At the mTASK level, a sheet of ScTeI (Pmmn) (3 layers) shows a surface IP of 5.54 eV.